DFT results

Crystal & Symmetry & System & Theory & Remark & Result \\
\hline
Nb2Mo3 & R-3m & at 2 GPa & PET-OMAD-S (machine-learned potential) & - & lowest zone-centre optic mode frequency (negative when imaginary) 190.7 cm-1 \\
Nb5Si3(110)/Lu2SiO5(11-1) interface & - & - & r2SCAN+rVV10 & this method failed a lab check: work of separation & separation work 1.66 J/m2 \\
Ba2LaAg5Se6 & C2/m & electrons & HSE06+SOC & - & absolute Seebeck coefficient S(T = 900 K) at doping level N = 1e+18 cm⁻³ -603 μV K⁻¹; absolute Seebeck coefficient S(T = 900 K) at doping level N = 1e+19 cm⁻³ -405 μV K⁻¹; absolute Seebeck coefficient S(T = 900 K) at doping level N = 1e+20 cm⁻³ -210 μV K⁻¹; absolute Seebeck coefficient S(T = 900 K) at doping level N = 1e+21 cm⁻³ -61 μV K⁻¹ \\
rhombohedral AuZn12Ga6 & R-3 & - & r2SCAN & - & interband contribution to ε2 at 0.5 eV 192; interband contribution to ε2 at 0.75 eV 130; interband contribution to ε2 at 1 eV 87; interband contribution to ε2 at 1.25 eV 57; interband contribution to ε2 at 1.5 eV 42; interband contribution to ε2 at 2 eV 31 \\
orthorhombic Tm(OH)2Cl & Pnma & - & r2SCAN+rVV10 & - & root mean square displacement (RMSD) of H along the crystallographic a axis at 298 K 0.120 angstrom; RMS atomic displacement (H, b axis, 298 K) 0.179 angstrom; square root of the c-axis mean-square displacement (MSD) of H at 298 K 0.163 angstrom; root mean square displacement (RMSD) of Cl along the crystallographic a axis at 298 K 0.097 angstrom; RMS atomic displacement (Cl, b axis, 298 K) 0.096 angstrom; square root of the c-axis mean-square displacement (MSD) of Cl at 298 K 0.110 angstrom \\
SnAt2 & - & two-dimensional structure, bilayer, parallel stacking, At over At & MGGAC & - & ionization energy 5.56 eV \\
orthorhombic BaGa2Te2Se2 & Cccm & - & r2SCAN+rVV10 & - & shortest Ga–Se distance 2.42 angstrom; shortest Ga–Te distance 2.63 angstrom; shortest Ba–Se distance 3.47 angstrom \\
SrCrSn2F8 & Pmmm & - & r2SCAN+U & - & Néel temperature 2.6 K; TMF 5.1 K; paramagnetic Curie temperature θp 0.32 K; magnon bandwidth 1.0 meV; highest magnon speed 0.26 km s⁻¹; lowest magnon propagation speed 0.06 km s⁻¹ \\